Within PET-OMat-S+D3(BJ) (machine-learned potential), Cd4STe2Se in Pmm2 is found to have a volume of the conventional unit cell of 245.1 Å³ and a number of atoms in the cell of 8.

Within r2SCAN0, Ba11Sr4LuO16 in I4/mmm is found to have a volume of the conventional unit cell of 1240 Å³, a number of atoms in the cell of 64 and a volume per atom of 19.37 Å³.

GaBiO4 in Cmmm was studied in r²SCAN, where its volume of the conventional unit cell (12 atoms) equals 141.9 Å³.

rutile PbO2 was studied in DFT-LDA, where its volume of the conventional unit cell (6 atoms) equals 85.48 Å³.

Within HSE, KCu9MgMnSb4S13 in C2 is found to have a volume of the conventional unit cell of 1220 Å³ and a number of formula units Z of 2.

La2GaTe in P4/mmm was studied in HSE, where its volume of the conventional unit cell equals 130.4 Å³, its number of formula units Z equals 1 and its volume per atom equals 32.59 Å³.

Cd2As3I in C2/c was studied in GGA-PBEsol, where its volume of the conventional unit cell (24 atoms) equals 628.6 Å³.

Within r²SCAN, FePtP6 in Pn-3 is found to have a volume of the conventional unit cell of 492.5 Å³ and a number of formula units Z of 4.

Within GGA-PBEsol, RbBr2Cl in Cm (remark: doubtful) is found to have a volume of the conventional unit cell (8 atoms) of 322.2 Å³ and a volume per atom of 40.27 Å³.

Within vdW-DF3-opt2, Ni3Sn-type LaAl3 in P63/mmc is found to have a volume of the conventional unit cell (8 atoms) of 176.4 Å³.

zinc-blende GaN in F-43m was studied in WC, where its volume of the conventional unit cell equals 94.61 Å³ and its number of atoms in the cell equals 8.

Within GGA-PBEsol, Mg2ZnSnSe4 in I-42m is found to have a volume of the conventional unit cell (Z = 2) of 439.6 Å³.

Within PET-OMAD-S (machine-learned potential), Ti6TaIn5 in Cmmm is found to have a volume of the conventional unit cell (24 atoms) of 437.6 Å³.

PbBi2O6 in P-31m was studied in r2SCAN+rVV10, where its volume of the conventional unit cell (Z = 1) equals 141.8 Å³ and its volume per atom equals 15.76 Å³.

Within GGA-PBEsol, Pb4CdS4Se in R3m is found to have a volume of the conventional unit cell (hexagonal axes, Z = 3) of 748.1 Å³ and a volume per atom of 24.94 Å³.

HfZr2NiIr2Ga3 in Amm2 was studied in r²SCAN, where its volume of the conventional unit cell (18 atoms) equals 296.6 Å³ and its volume per atom equals 16.48 Å³.

Within r2SCAN+D3(BJ)-ATM, LiCdInSe3 in P1 is found to have a volume of the conventional unit cell of 159.9 Å³ and a number of atoms in the cell of 6.

Ba5Fe8Ru2As10 in I4/m was studied in r²SCAN, where its volume of the conventional unit cell equals 1062 Å³ and its number of atoms in the cell equals 50.

Within r2SCAN+rVV10, Rb2PdAs2 in Cmcm is found to have a volume of the conventional unit cell of 599.4 Å³, a number of atoms in the cell of 20 and a volume per atom of 29.97 Å³.

GaTiO3 in P1 was studied in r2SCAN+U, where its volume of the conventional unit cell equals 102.6 Å³ and its number of atoms in the cell equals 10.

Within GGA-PBEsol, Mg2ZrO4 in Imma is found to have a volume of the conventional unit cell (28 atoms) of 330.0 Å³.

Within DFT-LDA, PoGa2S4 in I4/m is found to have a volume of the conventional unit cell (14 atoms) of 317.7 Å³ and a volume per atom of 22.69 Å³.

body-centered cubic Sn was studied in MACE-MPA-0 (machine-learned potential), where its volume of the conventional unit cell equals 54.69 Å³, its number of atoms in the cell equals 2 and its volume per atom equals 27.34 Å³.

Fe in Fm-3m was studied in MEAM (force field), where its volume of the conventional unit cell equals 47.09 Å³ and its number of atoms in the cell equals 4.

GaAl3P3As in P3m1 was studied in r²SCAN, where its volume of the conventional unit cell (8 atoms) equals 168.5 Å³.

CsHTe in P21/m was studied in HSE, where its volume of the conventional unit cell equals 247.8 Å³ and its number of atoms in the cell equals 6.

Cu2GeO3 in Cc was studied in r²SCAN, where its volume of the conventional unit cell equals 298.3 Å³ and its number of atoms in the cell equals 24.

Y5Ni2Bi in I4/mcm was studied in r²SCAN, where its volume of the conventional unit cell (Z = 4) equals 801.0 Å³.

hexagonal ReB2 was studied in optB86b-vdW, where its volume of the conventional unit cell (6 atoms) equals 54.78 Å³.

CdIn2NpCl8 in P2/m was studied in r2SCAN+U, where its volume of the conventional unit cell equals 384.0 Å³ and its number of atoms in the cell equals 12.

Within r²SCAN, Hg2ZnWO6 in R-3 is found to have a volume of the conventional unit cell (hexagonal axes, 30 atoms) of 359.7 Å³.

MgSi in Cmcm was studied in r²SCAN, where its volume of the conventional unit cell equals 298.1 Å³ and its number of atoms in the cell equals 16.